Computed values

| Compound | Space group | Functional | Energy separation ΔE to the next valence band [eV] |
|---|---|---|---|
| K₂O₃Th | No. 12 | r2SCAN | 0.03 |
| N₄SmTb₂Y | No. 10 | r2SCAN | 0.00 |
| orthorhombic Sr2Si | Pnma | r2SCAN | 0.00 |
| Li₂Rb₂Se₄Zr | No. 12 | r²SCAN+rVV10 | 0.04 |
| BiBrCsF₃ | No. 12 | r2SCAN | 0.04 |
| β-arsenic telluride | No. 166 | r²SCAN+rVV10 | 0.24 |
| Y₂GeO₅ (yttrium oxyorthogermanate) | No. 62 | r2SCAN | 0.00 |
| C30H28O4S4 | P-1 | r²SCAN+rVV10 | 0.00 |
| RbSb | No. 14 | r²SCAN+rVV10 | 0.00 |
| ZnO | P42/mnm | r2SCAN | 0.12 |
| Br₇CsHg₂Rb₂ | No. 139 | r²SCAN+rVV10 | 0.00 |
| OSeSr₂ | No. 14 | r²SCAN+rVV10 | 0.00 |
| C₆H₁₁I₃N₂ | No. 2 | r²SCAN+rVV10 | 0.00 |
| AsFr₂LiO₄ | No. 36 | r2SCAN | 0.00 |
| Ag₂S₃ | No. 43 | r²SCAN+rVV10 | 0.51 |
| Cd₂O₆PaSc | No. 146 | r2SCAN | 0.08 |
| Ca₂HfO₄ | No. 61 | r2SCAN | 0.00 |
| ordered WTe₀.₅Se₁.₅ | No. 187 | r²SCAN+rVV10 | 0.56 |
| Cd₂CsK₃Pb₂ | No. 6 | r2SCAN | 0.31 |
| Cs₃NaNp₂O₉ | No. 164 | r2SCAN | 0.00 |
| CH₄FMgNa₃O₇P₂ | No. 11 | r²SCAN+rVV10 | 0.02 |
| CsF₆LaTl₂ | No. 146 | r2SCAN | 0.32 |
| double perovskite Ba₂BiLuO₆ | - | r2SCAN | 0.00 |
| Lu₂O₆W | No. 19 | r2SCAN | 0.00 |